| crystal | space group | case | method | theoretical band gap with spin-orbit coupling [eV] |
|---|---|---|---|---|
| Hf3Co2Zn | P4/mmm | - | r2SCAN | 0.00 |
| CrMn2Ir5 | Pbam | - | r2SCAN | 0.00 |
| Ca2In7Sn2 | C2/m | - | r2SCAN | 0.00 |
| Sr2YPt4In3 | P-4m2 | - | r2SCAN | 0.00 |
| HfNiGe | Pnma | - | HSE06 | 0.00 |
| Sc4IrAl12 | Im-3m | - | r2SCAN | 0.00 |
| Rh3BiTe | Pmc21 | - | r2SCAN | 0.00 |
| FrCs8 | I4/mmm | - | r2SCAN | 0.00 |
| BaLaIr | R-3m | - | r2SCAN+rVV10 | 0.00 |
| GdSb2 | Cmce | - | r2SCAN+rVV10 | 0.00 |
| Ba8PdAu2N | Cmmm | - | r2SCAN | 0.00 |
| CuGaTeS | I-42d | random alloy | HSE06 | 1.23 |